formula, symmetry, functional, result
monoclinic BaSrGa2, C2, PBEsol, unit cell volume 1141 Å³; number of formula units Z 8
monoclinic NiRhSb2Te2, P2_1, r²SCAN, unit cell volume 262.7 Å³; number of atoms in the cell 12